DFT results

ScPd₃Ga₂ [P6₃/mmc, hexagonal] / r²SCAN / real part of the relative permittivity at 633 nm -2.7 / Im(ε) at 633 nm 7.9
antiperovskite Ni₃ZnC / r²SCAN / real part of the relative permittivity at 633 nm 0.25 / Im(ε) at 633 nm 17
Pd₂TaIn [P4/mmm, tetragonal] / r²SCAN / real part of the relative permittivity at 633 nm -3.7 / Im(ε) at 633 nm 14
ordered PdIn₀.₇₅Ga₀.₂₅ [R3, rhombohedral] / r²SCAN / real part of the relative permittivity at 633 nm -8.7 / Im(ε) at 633 nm 24